Simulation summary

r2SCAN meta-GGA gives the (010) facet of MgSiP₂ (magnesium silicon phosphide) (Pna2₁) (terminated by P over MgSi) a bulk CBM minus lowest unoccupied surface-state energy of 0.59 eV and an isotropic surface stress f (tensile positive) of 0.5 N/m. r2SCAN meta-GGA gives the Mg₂Te₃O₈ (100) surface (C2/c) (terminated by half a layer of O over half a layer of Te, half a layer of O and O) a bulk CBM minus lowest unoccupied surface-state energy of 0.56 eV and an isotropic surface stress f (tensile positive) of 0.3 N/m. r2SCAN meta-GGA predicts that the (001) surface of Bi2CuO4 (P4/ncc) (ending in CuO4 over 4 Bi) has a bulk CBM minus lowest unoccupied surface-state energy of 0.39 eV and an isotropic surface stress f (tensile positive) of 0.6 N/m. r2SCAN+rVV10 gives the C₉H₁₁ClCuN₆ (100) surface (Pmn2₁) (terminated by H over H, CN, 2 C, 2 H, N and CuC₃N₂H₃Cl) a bulk CBM minus lowest unoccupied surface-state energy of 0.30 eV and an isotropic surface stress f (tensile positive) of 0.1 N/m. r2SCAN meta-GGA predicts that the (101) facet of Li₂O (lithium oxide) (Pnma) (terminated by Li₂O over Li) (remark: The electron affinity lies outside the usual range, so it may be wrong) has a bulk CBM minus lowest unoccupied surface-state energy of 4.63 eV and an isotropic surface stress f (tensile positive) of -0.8 N/m. r2SCAN meta-GGA predicts that the (01-15) surface of delafossite CuScO2 (R-3m) (ending in half a plane of Cu over ScO2) has a bulk CBM minus lowest unoccupied surface-state energy of 0.71 eV and an isotropic surface stress f (tensile positive) of 0.8 N/m. r2SCAN+U gives the (010) facet of WO(PO₄) (Pna2₁) (terminated by O₂P over O) a bulk CBM minus lowest unoccupied surface-state energy of 0.21 eV and an isotropic surface stress f (tensile positive) of 2.2 N/m. r2SCAN meta-GGA gives the (100) surface of MgO (Fm-3m) (ending in MgO over MgO) a bulk CBM minus lowest unoccupied surface-state energy of 1.35 eV and an isotropic surface stress f (tensile positive) of 3.5 N/m. r2SCAN meta-GGA gives the Na₃SbO₃ (100) surface (I4̄3m) (terminated by Na over 2 Na) a bulk CBM minus lowest unoccupied surface-state energy of 0.22 eV and an isotropic surface stress f (tensile positive) of 0.4 N/m. r2SCAN meta-GGA predicts that the luzonite Ga₃AlAs₄ (100) surface (P4̄3m) (terminated by half a layer of Ga over 2 As) has a bulk CBM minus lowest unoccupied surface-state energy of 0.22 eV and an isotropic surface stress f (tensile positive) of 0.0 N/m. r2SCAN meta-GGA gives the (11-20) surface of La2ZnSnO6 (R-3) (ending in 2 O over O) a bulk CBM minus lowest unoccupied surface-state energy of 0.96 eV and an isotropic surface stress f (tensile positive) of 1.8 N/m.